Simulation summary

[r2SCAN meta-GGA] Al5KS8 (C2/m, No. 12): energy separation ΔE to the next valence band = 0.00 eV
[r2SCAN meta-GGA] LaNaS4Si (P21, No. 4): energy separation ΔE to the next valence band = 0.04 eV
[r2SCAN meta-GGA] HfNaO6SbSr (F-43m, No. 216): energy separation ΔE to the next valence band = 0.00 eV
[r²SCAN+rVV10] Ca2Cl6NaRb (R3, No. 146): energy separation ΔE to the next valence band = 0.00 eV
[r2SCAN meta-GGA] AlAs2LiNa2 (Cmce, No. 64): energy separation ΔE to the next valence band = 0.00 eV
[r2SCAN meta-GGA] Rh2S3 (R-3, No. 148): energy separation ΔE to the next valence band = 0.09 eV
[r²SCAN+rVV10] Si2C3H6Cl4 (P-1): energy separation ΔE to the next valence band = 0.73 eV
[r2SCAN meta-GGA] CsZrF5 (P4/mmm): energy separation ΔE to the next valence band = 0.32 eV
[r2SCAN meta-GGA] F5OTiTl3 (P1, No. 1): energy separation ΔE to the next valence band = 0.27 eV
[r²SCAN+rVV10] Br8CsIn2Tl (I-4, No. 82): energy separation ΔE to the next valence band = 0.00 eV
[r²SCAN+rVV10] TeZn (Pmmn, No. 59): energy separation ΔE to the next valence band = 0.00 eV
[r²SCAN+rVV10] C18H6Br2N2O2 (P21/c, No. 14): energy separation ΔE to the next valence band = 0.00 eV
[r²SCAN+rVV10] K2SrHfTe4 (P2/m): energy separation ΔE to the next valence band = 0.22 eV
[r2SCAN meta-GGA] AsCa2HgP (Cmc21, No. 36): energy separation ΔE to the next valence band = 0.12 eV
[r2SCAN meta-GGA] BaF4Sn (Amm2, No. 38): energy separation ΔE to the next valence band = 2.79 eV
[r2SCAN meta-GGA] LiMgNaSe2 (P3m1, No. 156): energy separation ΔE to the next valence band = 0.00 eV
[r2SCAN meta-GGA] CuH2Na5O4 (Pnma, No. 62): energy separation ΔE to the next valence band = 0.00 eV
[r2SCAN meta-GGA] Ag2Ga2SSe3 (C2, No. 5): energy separation ΔE to the next valence band = 0.19 eV
[r2SCAN meta-GGA] rock-salt CsF (Fm-3m): energy separation ΔE to the next valence band = 0.01 eV
[r2SCAN meta-GGA] KSi (I41/acd): energy separation ΔE to the next valence band = 0.12 eV
[r2SCAN meta-GGA] C2CaO6Sn (R-3, No. 148): energy separation ΔE to the next valence band = 0.98 eV
[r2SCAN meta-GGA] InNa4O8Tl3 (R-3m, No. 166): energy separation ΔE to the next valence band = 0.00 eV
[r²SCAN+rVV10] Au2Cs2P2S6 (C2/m, No. 12): energy separation ΔE to the next valence band = 0.16 eV
[r²SCAN+rVV10] At2Zn (P42/nmc, No. 137): energy separation ΔE to the next valence band = 0.00 eV
[r2SCAN meta-GGA] As2Cs3NdO6 (P-3m1, No. 164): energy separation ΔE to the next valence band = 0.73 eV
[r²SCAN+rVV10] GaI4LiTl2 (P2/m, No. 10): energy separation ΔE to the next valence band = 1.64 eV
[r²SCAN+rVV10] Cd4Cl8Hg (C2/m, No. 12): energy separation ΔE to the next valence band = 2.27 eV
[r²SCAN+rVV10] Rb4AuH3 (Pmmm): energy separation ΔE to the next valence band = 0.12 eV
[r²SCAN+rVV10] FrCl5 (C2/m): energy separation ΔE to the next valence band = 0.04 eV
[r²SCAN+rVV10] B2Cl8CsLi (R-3, No. 148): energy separation ΔE to the next valence band = 0.00 eV
[r²SCAN+rVV10] Pr2GeBrCl (P3m1): energy separation ΔE to the next valence band = 0.00 eV
[r2SCAN meta-GGA] B6Bi4O15 (C2/c, No. 15): energy separation ΔE to the next valence band = 0.00 eV